Simulation summary

SCAN predicts that a neutral vacancy on the Si sublattice (V<sub>Si</sub>) (next to 3 Co and 6 Ti) in CoTiSi (space group P31m, no. 157) (27-site supercell, all Δμ = 0 relative to the elemental phases) (remark: doubtful: it includes the strain energy of another functional's geometry) has an E<sub>f</sub> of 3.48 eV.
r2SCAN predicts that a neutral vacancy on the O sublattice (V<sub>O</sub>) in Ac<sub>4</sub>As<sub>4</sub>O<sub>13</sub> (space group P1, no. 1) (O-rich conditions) has an E<sub>f</sub> of 2.41 eV.
PBEsol predicts that a neutral Ga self-interstitial (Ga<sub>i</sub>) in AlGaP<sub>2</sub> (space group R3m, no. 160) (28-site supercell, all Δμ = 0 relative to the elemental phases) has an E<sub>f</sub> of 3.19 eV.
PBE+rVV10L predicts that a neutral vacancy on the O sublattice (V<sub>O</sub>) (next to 1 Sc and 3 Zn) in ZnScInO<sub>4</sub> (space group R3m, no. 160) (28-site supercell, all Δμ = 0 relative to the elemental phases) (remark: doubtful: it includes the strain energy of another functional's geometry) has an E<sub>f</sub> of 4.36 eV.
PBE gives a neutral aluminum antisite on the indium site (Al(In)) (4-fold site) in Al1 Ga1 In2 O6 (space group Cm, no. 8) (30-site supercell, all Δμ = 0 relative to the elemental phases) (remark: doubtful) an E<sub>f</sub> of -4.39 eV.
SCAN predicts that a neutral H interstitial (H<sub>i</sub>) in SnSiO<sub>4</sub> (space group C222<sub>1</sub>, no. 20) (24-site supercell, all Δμ = 0 relative to the elemental phases) (remark: doubtful: it includes the strain energy of another functional's geometry) has an E<sub>f</sub> of 0.58 eV.
PET-OMAD-S (machine-learned potential) predicts that a neutral vacancy on the Pd sublattice (V<sub>Pd</sub>) in PdPtSi<sub>2</sub> (space group P2<sub>1</sub>/m, no. 11) (32-site supercell, all Δμ = 0 relative to the elemental phases) has an E<sub>f</sub> of 1.90 eV.
LDA predicts that a neutral vacancy on the Cd sublattice (V<sub>Cd</sub>) (next to 3 S and 1 Te) in Cd<sub>2</sub>STe (space group P3m1, no. 156) (36-site supercell, all Δμ = 0 relative to the elemental phases) has an E<sub>f</sub> of 2.33 eV.